- LuNiP (P63/mmc): r2SCAN modulus of rigidity 71.6 GPa, modulus of elasticity 183 GPa, negative ratio of transverse to axial strain 0.28, theoretical density 9.23 g/cm^3, bulk modulus (K) 134 GPa, A^U 0.25